Simulation summary

| formula | space group | case | experiment | method | theoretical band gap [eV] |
|---|---|---|---|---|---|
| tetragonal Ba2 Hf1 S4 | I4/mmm | - | - | HSE | 1.6 |
| ZnO | F-43m | at 8 GPa | ZnO (zinc blende, F-43m) at ambient pressure: band gap = 3.27 eV | HSE06@PBE | 2.6 |
| monoclinic B2 O6 W1 | C2/c | - | - | r²SCAN | 2.8 |
| orthorhombic Po2 Ru1 | Pbcn | - | - | HSE | 0.5 |